Computed values

CoPt2Ni2 (I4mm) was studied in r2SCAN, where its magnetization M equals 0.88 μB per atom.

Within r2SCAN, delafossite CuScO2 (R-3m) is found to have a magnetization M of 0.00 μB per atom.

Mn2Ga3 (P-3m1) ((0001) in-plane biaxial strain of -3.6%, no out-of-plane cell relaxation) was studied in MS2, where its magnetization M equals 0.66 μB per atom.

AgBi8Sc7(BO3)16 (P-1) was studied in r2SCANh, where its magnetization M equals 0.00 μB per atom.

Within r2SCAN, MnNi7As2 (I4/mmm) is found to have a magnetization M of 0.00 μB per atom.

Within r2SCAN, AuZn (P31m) is found to have a magnetization M of 0.00 μB per atom.

Within r2SCAN+rVV10, Nd2HgO4 (C2/m) (remark: 4f moments left out) is found to have a magnetization M of 0.00 μB per atom.

Within r2SCAN, MnFePd2 (Cmmm) is found to have a magnetization M of 0.00 μB per atom.

KMnSbI6 (P312) was studied in r2SCAN+rVV10, where its magnetization M equals 0.56 μB per atom.

Within r2SCAN, K2RuOs3O12 (C2) is found to have a magnetization M of 0.00 μB per atom.

Within r2SCAN, EuIn (P4/mmm) is found to have a magnetization M of 0.00 μB per atom.

LiMn3(HSeO3)6(SeO3)2 (R-3) was studied in r2SCAN+U, where its magnetization M equals 0.29 μB per atom.

HgCd2Te3 (Imm2) was studied in r2SCAN, where its magnetization M equals 0.00 μB per atom.

Within r2SCAN+rVV10, Na3HoI6 (C2) (remark: 4f moments left out) is found to have a magnetization M of 0.00 μB per atom.

Mn2PtPdNi2 (P4/mmm) (pressurized to 4 GPa) was studied in LDA, where its magnetization M equals 1.23 μB per atom.

TiNbPdAl (P4mm) was studied in r2SCAN, where its magnetization M equals 0.00 μB per atom.

Within r2SCAN, BaFe2Al3 (Cmcm) is found to have a magnetization M of 0.00 μB per atom.

TaCoRh2 (P4/mmm) was studied in r2SCAN, where its magnetization M equals 0.40 μB per atom.

Li3Sc4O5 (P-3m1) was studied in r2SCAN+rVV10, where its magnetization M equals 0.00 μB per atom.

Within r2SCAN, La2Fe2Co15 (R-3m) is found to have a magnetization M of 1.61 μB per atom.

Within HSE06, Fe3IrO6 (Ia-3) is found to have a magnetization M of 0.00 μB per atom.

FeNi2Cu (Pmmm) was studied in r2SCAN, where its magnetization M equals 1.06 μB per atom.

Within PBEsol+U, GdOF (R-3m) is found to have a magnetization M of 2.33 μB per atom.

Within r2SCAN+U, SrTi2O5 (Cmcm) is found to have a magnetization M of 0.00 μB per atom.

Within r2SCAN, CaFeSi (P4/nmm) is found to have a magnetization M of 0.00 μB per atom.

Within r2SCAN, Zr5In7Ga5Sn3 (F222) is found to have a magnetization M of 0.00 μB per atom.

Within r2SCAN, Sc2CoIr (Fm-3m) is found to have a magnetization M of 0.00 μB per atom.

Within r2SCAN, ordered Sc2Mg0.5Zn0.5Ga (R-3m) is found to have a magnetization M of 0.00 μB per atom.

ordered In0.5Al0.5O (R-3m) was studied in r2SCAN, where its magnetization M equals 0.00 μB per atom.

MnSc2HfSe6 (P63/mcm) was studied in r2SCAN+rVV10 (remark: the magnetic order is undecided), where its magnetization M equals 0.47 μB per atom.

WFe5Pt6 (Cmmm) was studied in r2SCAN, where its magnetization M equals 1.34 μB per atom.

Hf5CrSb2 (I4/mcm) was studied in r2SCAN, where its magnetization M equals 0.00 μB per atom.